First-principles data

Task: estimate the r²SCAN shifted to the HSE06 gap result for LiCu3ZrS4 [P-43m, cubic].
Answer: refractive index at long wavelengths 2.41, electronic permittivity 5.82, refractive index at 589 nm 2.56, Abbe number 12, onset of direct absorption at 1 per μm 3.25 eV and calculated onset above band gap 0.17 eV

Task: estimate the r²SCAN shifted to the HSE06 gap result for Ag3AuSeS [I213].
Answer: refractive index at long wavelengths 3.23, electronic permittivity 10.4, refractive index at 589 nm 3.40, onset of direct absorption at 1 per μm 1.18 eV, calculated onset above band gap 0.18 eV and onset of direct absorption at 10 per μm 1.75 eV

Q: What does r²SCAN shifted to the HSE06 gap give for ZnRh5S8 [F-43m, cubic]?
A: The refractive index at long wavelengths is 4.07, the electronic permittivity is 16.6, the refractive index at 589 nm is 3.88, the onset of direct absorption at 1 per μm is 1.26 eV, the calculated onset above band gap is 0.41 eV and the onset of direct absorption at 10 per μm is 1.39 eV.

Task: estimate the r²SCAN shifted to the HSE06 gap result for Li4Ge9O20 [C2].
Answer: refractive index at long wavelengths 1.75, electronic permittivity 3.05, refractive index at 589 nm 1.77, birefringence at long wavelengths 0.034, birefringence at 589 nm 0.035 and Abbe number 52